Simulation summary

| formula | symmetry | system | method | remark | result |
|---|---|---|---|---|---|
| cubic Laves phase TiCo2 | - | dilute-limit P incorporation | r2SCAN meta-GGA | it replaces Co | solution energy at the solubility limit 0.97 eV; volume change ΔV -2.5 Å³ per solute atom |
| Pt5InP | P4/mmm | dilute-limit Si incorporation | r2SCAN meta-GGA | it replaces P | solution energy at the solubility limit -0.24 eV; volume change ΔV 0.6 Å³ per solute atom |
| BaNb4O6 | P4/mmm | dilute-limit Co incorporation | r2SCAN meta-GGA | it replaces Nb | solution energy at the solubility limit 1.89 eV; volume change ΔV -6.0 Å³ per solute atom; magnetic moment of the solute atom 1.7 Bohr magnetons |